{"compound": "MgIrGe", "space_group": "#62", "method": "r2SCAN meta-GGA", "bulk elastic modulus [GPa]": 144}
{"compound": "TiO(IO3)2", "space_group": "#36", "method": "r²SCAN+rVV10", "electron density-of-states effective mass [m_e]": 1.7, "NC (300 K) [cm⁻³]": 5.6e+19, "energy separation to the next conduction band [eV]": 0.01, "mh [m_e]": 0.97, "hole DOS mass mdh [m_e]": 2.4, "valence band effective density of states Nv at 300 K [cm⁻³]": 9.6e+19}
{"compound": "Rb2HfBrCl5", "space_group": "I4mm", "method": "r²SCAN+rVV10", "magnitude of the Hf quadrupole coupling constant [MHz]": 421, "maximum hafnium nuclear quadrupole resonance (NQR) frequency [MHz]": 90.3, "electric field gradient Vzz at Br [×10²¹ V/m²]": 11.4, "EFG asymmetry parameter η at the Br site": 0.00, "magnitude of the Br quadrupole coupling constant [MHz]": 85.2, "maximum bromine nuclear quadrupole resonance (NQR) frequency [MHz]": 42.6}
{"compound": "ZnGa2Te3Se", "space_group": "P1", "method": "HSE06+SOC", "intrinsic thermopower along the most conductive direction at 900 K [uV/K]": -352, "zero-doping Seebeck coefficient at 900 K in the second most conductive principal direction [uV/K]": -310, "intrinsic thermopower along the third most conductive direction at 900 K [uV/K]": -490}